Computed values

* La2SF4 [P42/mnm]: DFT-r2SCAN hull distance 6 meV atom⁻¹, crystal binding energy relative to isolated atoms 6.10 eV/atom, D_calc 5.73 g/cm3